DFT results

Crystal  Space group  Method  Result
Al<sub>5</sub>Fe<sub>2</sub>La  No. 71  r2SCAN meta-GGA  electrons per atom (filled shells, La 5d) 2.3; band centre from the Fermi level (filled shells, La 5d) -2.14 eV; electrons per atom (filled shells, La 4f) 0.2; band centre from the Fermi level (filled shells, La 4f) -1.36 eV; electrons per atom (filled shells, Fe 3d) 6.9; band centre from the Fermi level (filled shells, Fe 3d) -2.20 eV
Zr<sub>2</sub>AsSe<sub>6</sub>  No. 12  r²SCAN+rVV10  reflectance (450 nm) 33 %; reflectance (550 nm) 33 %; reflectance (633 nm) 36 %; reflectance (650 nm) 39 %
CrV<sub>3</sub>  No. 166  r2SCAN meta-GGA  Neel temperature 859 K; mean field temperature 1180 K; Curie Weiss temperature -1390 K; magnon bandwidth 717 meV; fastest magnon speed 210 km/s
Al<sub>2</sub>CoLa  No. 63  r2SCAN meta-GGA  shear modulus 44.2 GPa; Young's modulus 111 GPa; Poisson ratio 0.25; density 5.50 g/cm³; hydrostatic bulk modulus 66.5 GPa; universal anisotropy index 1.4